With r2SCAN, we obtain for Al3ZnLi4 [P-4m2] an ε2^inter(0.5 eV) of 43, an ε2^inter(0.75 eV) of 29, an ε2^inter(1 eV) of 7.0, an ε2^inter(1.25 eV) of 2.7, an ε2^inter(1.5 eV) of 2.6 and an ε2^inter(2 eV) of 18.